Computed values

L10 AuPd / DFT-PBEsol / unit cell volume (Z = 1): 31.39 Å³
monoclinic potassium indium selenide KInSe2 (C2/c) / r2SCAN+D4 / cell volume (Z = 16): 2027 Å³
orthorhombic AgK2Cl3F (Immm) / r2SCAN+rVV10 / unit cell volume (Z = 2): 338.9 Å³
Zn2SO (Pm) / DFT-PBEsol / cell volume V (12 atoms): 181.2 Å³
Ra2ZnPoO6 (Fm-3m) / DFT-r2SCAN / volume of the unit cell: 597.2 Å³ / number of atoms in the cell: 40
orthorhombic molybdenum aluminum boride MoAl2B2 (Imm2) / DFT-PBEsol / unit cell volume: 123.8 Å³ / number of formula units Z: 2 / volume per atom: 12.38 Å³
hexagonal thallium(I) orthovanadate (P63) / DFT-r2SCAN / unit-cell volume: 343.8 Å³ / number of atoms in the cell: 16
triclinic C12H13NO6 (P-1) / r2SCAN+rVV10 / unit cell volume: 565.1 Å³ / number of atoms in the cell: 64 / volume per atom: 8.830 Å³
monoclinic FeCa2SbO6 (P21/m) / SevenNet-l3i5 (machine-learned potential) (remark: not the ground state) / unit-cell volume (Z = 2): 242.5 Å³
monoclinic aluminum metaphosphate (Cc) / DFT-r2SCAN / cell volume V (52 atoms): 607.9 Å³ / volume per atom: 11.69 Å³
tetragonal indium arsenide (P42/mnm) / DFT (LDA) / unit cell volume: 229.8 Å³ / number of formula units Z: 4
rhombohedral intermetallic MgGa12Al6 (R-3) / DFT-r2SCAN / unit cell volume (hexagonal axes): 971.9 Å³ / number of atoms in the cell: 57